[r2SCAN] monoclinic Ba3Mo2O8 [C2/c]: modulus of elasticity in shear = 23 GPa, elastic modulus (E) = 60 GPa
[r2SCAN] Ca2SnGe [Amm2]: modulus of elasticity in shear = 31.4 GPa, elastic modulus (E) = 76.9 GPa, ν = 0.22, crystallographic density Dx = 4.10 g/cm³, bulk modulus under hydrostatic loading = 46.2 GPa, Ranganathan–Ostoja-Starzewski anisotropy index = 0.16